Calculated properties

Formula  Symmetry  Functional  Bulk elastic modulus [GPa]
Au5Sc4Sr  P4/mmm  DFT-r2SCAN  96